According to r²SCAN+rVV10, C3H10BaNO9P3 (P-1) has a band gap pressure coefficient of 82.4 meV/GPa, a computed volume deformation potential of the band gap aV of -3.12 eV, a computed derivative of the smallest direct gap with respect to ln V of -3.73 eV and a bulk modulus of 37.9 GPa. At the r2SCAN level, SrBr2·H2O (Pnma) shows a band gap pressure coefficient of 140 meV/GPa, a computed volume deformation potential of the band gap aV of -4.03 eV, a computed derivative of the smallest direct gap with respect to ln V of -4.03 eV and a bulk modulus of 28.8 GPa.